Calculated properties

monoclinic HfZr2TiN4 (hafnium zirconium titanium nitride) (P2/m) by r²SCAN => mean Bader charge (Hf) 2.14 e, mean Bader charge (Zr) 1.95 e, mean Bader charge (Ti) 1.78 e, mean Bader charge (N) -1.96 e
monoclinic intermetallic Ca3Mg2Sn4 (C2/m) by r²SCAN => mean Bader charge (Ca) 1.38 e, mean Bader charge (Mg) 1.44 e, mean Bader charge (Sn) -1.75 e
orthorhombic intermetallic SrLa5In6 (Immm) by r²SCAN => mean Bader charge (Sr) 1.26 e, mean Bader charge (La) 1.20 e, mean Bader charge (In) -1.21 e
Sc6AsS3 (P21/m) by r²SCAN => mean Bader charge (Sc) 1.26 e, mean Bader charge (As) -2.08 e, mean Bader charge (S) -1.83 e
monoclinic C30H18F12N6P2RhS6 (C2/m) by r2SCAN+rVV10 => mean Bader charge (Rh) 1.05 e, mean Bader charge (C) 0.16 e, mean Bader charge (P) 4.00 e, mean Bader charge (N) -1.26 e, mean Bader charge (H) 0.12 e, mean Bader charge (S) 0.26 e
SrPt2O4 (I41/a) by r²SCAN => mean Bader charge (Sr) 1.66 e, mean Bader charge (Pt) 1.18 e, mean Bader charge (O) -1.00 e
CaScS2F (P4/nmm) by r²SCAN => mean Bader charge (Ca) 1.62 e, mean Bader charge (Sc) 1.86 e, mean Bader charge (S) -1.32 e, mean Bader charge (F) -0.84 e
V2Pd8Cu (C2/m) by r²SCAN => mean Bader charge (V) 1.23 e, mean Bader charge (Pd) -0.34 e, mean Bader charge (Cu) 0.26 e
monoclinic Tl2AlPu3O12 (thallium aluminum plutonium oxide) (C2/m) by r2SCAN+U => mean Bader charge (Tl) 0.87 e, mean Bader charge (Al) 2.60 e, mean Bader charge (Pu) 2.71 e, mean Bader charge (O) -1.04 e
Sr2AgAu3Al4 (P-4m2) by r²SCAN => mean Bader charge (Sr) 1.40 e, mean Bader charge (Ag) -1.11 e, mean Bader charge (Au) -2.48 e, mean Bader charge (Al) 1.43 e
trigonal Cs2NaCrH6 (cesium sodium chromium hydride) (P-3m1) by r²SCAN => mean Bader charge (Cs) 0.81 e, mean Bader charge (Na) 0.83 e, mean Bader charge (Cr) 1.23 e, mean Bader charge (H) -0.61 e
Sc6Mg7 (R-3m) by r²SCAN => mean Bader charge (Sc) 0.74 e
monoclinic C4H6N4 (C2/c) by r2SCAN+rVV10 => mean Bader charge (C) 0.52 e, mean Bader charge (H) 0.34 e, mean Bader charge (N) -1.02 e
monoclinic VMn3P4 (vanadium manganese phosphide) (Pm) by r²SCAN => mean Bader charge (V) 1.20 e, mean Bader charge (Mn) 0.80 e, mean Bader charge (P) -0.90 e
monoclinic Cr3O5 (chromium oxide) (C2/c) by r2SCAN+U => mean Bader charge (Cr) 1.94 e, mean Bader charge (O) -1.17 e
tetragonal intermetallic Ti2Pd5Cu (I4/mmm) by r²SCAN => mean Bader charge (Ti) 1.52 e, mean Bader charge (Pd) -0.59 e, mean Bader charge (Cu) -0.08 e
orthorhombic intermetallic Sc6Ni2Ru (Immm) by r²SCAN => mean Bader charge (Sc) 1.22 e, mean Bader charge (Ni) -1.84 e, mean Bader charge (Ru) -3.06 e
orthorhombic Rb2NaScSb2 (rubidium sodium scandium antimonide) (Ibam) by r2SCAN+rVV10 => mean Bader charge (Rb) 0.73 e, mean Bader charge (Na) 0.79 e, mean Bader charge (Sc) 1.55 e, mean Bader charge (Sb) -1.90 e
InSnBr2Cl (Imm2) by r2SCAN+rVV10 => mean Bader charge (In) 0.90 e, mean Bader charge (Sn) 1.01 e, mean Bader charge (Br) -0.62 e, mean Bader charge (Cl) -0.67 e
cubic intermetallic TiCrFeAl (F-43m) by r²SCAN => mean Bader charge (Ti) 1.17 e, mean Bader charge (Cr) -0.40 e, mean Bader charge (Fe) -1.71 e, mean Bader charge (Al) 0.94 e
tetragonal intermetallic LaSc4Mg5 (P4/mmm) by r²SCAN => mean Bader charge (La) 0.52 e, mean Bader charge (Sc) 0.87 e, mean Bader charge (Mg) -0.80 e
orthorhombic Sc3Fe2Ge7 (scandium iron germanide) (Cmmm) by r²SCAN => mean Bader charge (Sc) 1.57 e, mean Bader charge (Fe) -0.38 e, mean Bader charge (Ge) -0.56 e
orthorhombic GdAcO3 (gadolinium actinium oxide) (Pnma) by r²SCAN => mean Bader charge (Gd) 2.10 e, mean Bader charge (Ac) 2.23 e, mean Bader charge (O) -1.44 e
CaPtAl2 (R3m) by r²SCAN => mean Bader charge (Ca) 1.40 e, mean Bader charge (Pt) -3.97 e, mean Bader charge (Al) 1.28 e